Calculated properties

Crystal, Case, Method, Electron-phonon coupling constant λ, Electrons' mean free path at 300 K [nm], expt.
aluminum, +0.5% uniaxial strain along [110], r2SCAN, 0.377, 26.89, unstrained Al (Fm-3m): electron–phonon coupling constant 0.39 (crystalline state)